Task: estimate the r2SCAN result for tetragonal Zn2Ru4HfGe (space group P4/mmm).
Answer: interband ε2 (0.5 eV) 91, interband ε2 (0.75 eV) 42, interband ε2 (1 eV) 30, interband ε2 (1.25 eV) 21, interband ε2 (1.5 eV) 14 and interband ε2 (2 eV) 12